With PBEsol, we obtain for Fe₂LaSi in R3m a total magnetization of 1.71 μB per formula unit.
With r2SCAN, we obtain for Pu₃CaRb₄O₁₂ in Im3̄m a total magnetization of 6.0 μB per formula unit.
Calculations on CuNbB₄ in P6/mmm with r2SCAN yield a total magnetization of 0.00 μB per formula unit.
With r²SCAN+rVV10, we obtain for Bi₂GeO₅ in Cmc2₁ a total magnetization of 0.00 μB per formula unit.
With LDA, we obtain for Bi₂MoWBr₂ in P6̄m2 a total magnetization of 0.13 μB per formula unit.
With r2SCAN, we obtain for ZrICl in R3m a total magnetization of 0.00 μB per formula unit.
With r²SCAN+rVV10, we obtain for UCs₂O₄ in Pnma a total magnetization of 0.00 μB per formula unit.
With r2SCAN, we obtain for SnAlPd₄Mn₂ in R3̄m a total magnetization of 8.86 μB per formula unit.
Calculations on AuRh₃Ca₂ in R3̄m with r2SCAN yield a total magnetization of 0.00 μB per formula unit.
With r2SCAN, we obtain for Al₈Ni₄CoMn₃ in I4/mmm (remark: doubtful; another spin order may be lower) a total magnetization of 7.47 μB per formula unit.
With PBEsol, we obtain for La24Al7RhO48 in Cm (remark: the magnetic order is undecided) a total magnetization of 2.00 μB per formula unit.
Calculations on Ti₂SO₁₀H₆ in C2/c with r2SCAN yield a total magnetization of 0.00 μB per formula unit.
With HSE06+D3, we obtain for BiMg₂KTe in Pnnm a total magnetization of 0.00 μB per formula unit.
Calculations on PtScLa in P4/nmm with r2SCAN yield a total magnetization of 0.00 μB per formula unit.
Calculations on InTi₃B₄ in P6̄m2 with BEEF-vdW yield a total magnetization of 0.00 μB per formula unit.
Calculations on CoTa₃N in P1̄ with r2SCAN yield a total magnetization of 0.00 μB per formula unit.